crystal & space group & theory & conventional cell volume [Å³] & number of atoms in the cell \\
\hline
Ge$_2$SbInTe$_5$ & P3m1, No. 156 & rVV10 & 563.1 & 18 \\
Co8Ni & I4/mmm & MACE-MPA-0 (machine-learned potential) & 196.5 & 18 \\